Calculated properties

Task: estimate the DFT (r2SCAN) result for ReAl₂ (P6₂22, No. 180).
Answer: unit cell volume (9 atoms) 128.8 Å³ and volume per atom 14.31 Å³

Q: What does DFT-PBEsol give for ZrWN (P4/nmm, No. 129)?
A: The unit cell volume is 85.20 Å³, the number of atoms in the cell is 6 and the volume per atom is 14.20 Å³.

Q: What does DFT (r2SCAN) give for V₄Ge₂CN (P-3m1, No. 164)?
A: The cell volume V is 94.48 Å³, the number of atoms in the cell is 8 and the volume per atom is 11.81 Å³.

Q: What does r²SCAN+rVV10 give for Ta₃TeSe₅ (Cm, No. 8)?
A: The unit cell volume is 1236 Å³ and the number of atoms in the cell is 54.

Q: What does DFT-PBEsol give for alpha-MgH₂ (P4₂/mnm, No. 136)?
A: The unit cell volume is 60.02 Å³ and the number of formula units Z is 2.

Q: What does DFT (r2SCAN) give for Au₂RuMoO₆ (P3, No. 143)?
A: The unit cell volume is 801.0 Å³ and the number of formula units Z is 6.

Task: estimate the PET-OMAD-S (machine-learned potential) result for MgInGe (F-43m, No. 216).
Answer: unit cell volume 288.1 Å³ and number of atoms in the cell 12

Task: estimate the DFT (r2SCAN) result for LiAlO₂ (P6₃/mmc, No. 194).
Answer: unit cell volume 77.68 Å³, number of formula units Z 2 and volume per atom 9.710 Å³

Q: What does DFT-PBEsol give for SnO2 (P1)?
A: The unit cell volume is 323.3 Å³, the number of formula units Z is 4 and the volume per atom is 26.94 Å³.

Task: estimate the DFT-PBEsol result for Sr₂Ni₂As₂N (P-1, No. 2).
Answer: unit cell volume (Z = 1) 127.8 Å³ and volume per atom 18.25 Å³

Q: What does DFT-PBEsol give for YCo2B2 (I4/mmm)?
A: The volume of the conventional unit cell (10 atoms) is 114.2 Å³.

Q: What does DFT-PBEsol give for SrAl₂O₄ (Ama2, No. 40)?
A: The unit cell volume is 383.7 Å³ and the number of atoms in the cell is 28.

Q: What does DFT (LDA) give for NiAu₃₁Tl₁₅PbSb₄P₂₈ (Pm, No. 6)?
A: The conventional cell volume is 1648 Å³ and the number of atoms in the cell is 80.

Task: estimate the DFT-PBEsol result for MgVO3 (Cmcm).
Answer: volume of the conventional unit cell 277.2 Å³ and number of atoms in the cell 20

Q: What does DFT (r2SCAN) give for Si₃₁C₃₃ (P-43m, No. 215)?
A: The volume of the conventional unit cell is 651.5 Å³ and the number of atoms in the cell is 64.

Task: estimate the HSE06+D3 result for MgAl₂S₄ (R-3m, No. 166).
Answer: volume of the conventional unit cell (hexagonal axes) 414.3 Å³, number of formula units Z 3 and volume per atom 19.73 Å³

Q: What does HISS+SOC give for PdTe2Se3 (Pm)?
A: The unit cell volume is 151.2 Å³ and the number of atoms in the cell is 6.

Task: estimate the WC result for Na₂MgCl₄ (Cmmm, No. 65).
Answer: unit-cell volume (14 atoms) 339.5 Å³

Task: estimate the DFT (r2SCAN) result for RbZnPO₄ (P2₁, No. 4).
Answer: volume of the unit cell 428.4 Å³ and number of formula units Z 4

Task: estimate the DFT-PBEsol result for Ta₂Mo₄BC₃ (Amm2, No. 38).
Answer: cell volume V (Z = 2) 226.4 Å³

Task: estimate the MACE-MPA-0 (machine-learned potential) result for Ta2CrSi6 (C222).
Answer: unit cell volume 247.7 Å³ and number of atoms in the cell 18

Q: What does SevenNet-0 (machine-learned potential) give for RuIr (P-6m2, No. 187)?
A: The unit cell volume (8 atoms) is 114.1 Å³.

Q: What does DFT (r2SCAN) give for cubic double perovskite Sr₂NiWO₆?
A: The unit cell volume is 491.9 Å³ and the number of atoms in the cell is 40.

Task: estimate the DFT-PBEsol result for Pb₃Ti₂SiO₉ (P4/mmm, No. 123).
Answer: conventional cell volume (15 atoms) 172.1 Å³ and volume per atom 11.47 Å³